{"formula": "Sc3CoP2", "sg": "Pnma", "xc": "r²SCAN", "net moment [μB/atom]": 0.00}